DFT results

## AuBr2Cl2Rb2 (space group P-1, #2)
r2SCAN+rVV10 results
unit cell volume (7 atoms): 229.9 Å³
volume per atom: 32.84 Å³